DFT (r2SCAN) run on CoNiCu3 (I4mm, no. 107) finished: unit-cell parameter a = 2.489 Å, unit cell dimension c = 17.95 Å, ρ = 9.212 g/cm^3, ⟨dNN⟩ = 2.467 Å, shortest nearest-neighbor distance = 2.434 Å
DFT (r2SCAN) run on ordered Hg0.5Zn0.5S (Pna21, no. 33) finished: total (electronic + ionic) dielectric constant = 13
r2SCAN+U run on KNp(SO4)2 (P-1, no. 2) finished: magnitude of ms(Np) with SOC = 3.44 Bohr magnetons, total spin magnetic moment with spin-orbit coupling = 3.89 μB per formula unit
DFT (r2SCAN) run on La5Sn3C (P63/mcm), (10-10) surface, ending in Sn over La finished: E_surf = 0.9 J m⁻²